First-principles data

| formula | symmetry | functional | result |
|---|---|---|---|
| BaSr3Ti4O12 | I4mm | r2SCAN | 5p orbital population per Ba atom (occupied states) 5.9; mean energy of the filled barium 5p states measured from the valence band edge -10.19 eV; 3d orbital population per Ti atom (occupied states) 2.0; mean energy of the filled titanium 3d states measured from the valence band edge -3.30 eV; 2p orbital population per O atom (occupied states) 5.1; mean energy of the filled oxygen 2p states measured from the valence band edge -2.27 eV |
| YFeGe3 | #63 | r2SCAN | V/N 17.9 Å3/atom |